Formula, Symmetry, Theory, Result
SiGe, Iba2, DFT-r2SCAN, volume of the conventional unit cell 313.1 Å³; number of formula units Z 8
Li2Pb3NpSe6, C2/m, r2SCAN+rVV10, unit-cell volume (Z = 2) 621.4 Å³; volume per atom 25.89 Å³
CuSbTe2O8, Pm, MACE-MPA-0 (machine-learned potential), unit cell volume (12 atoms) 203.2 Å³
Ca4Ag3In, Pmm2, DFT-r2SCAN, volume of the unit cell (Z = 1) 220.7 Å³; volume per atom 27.59 Å³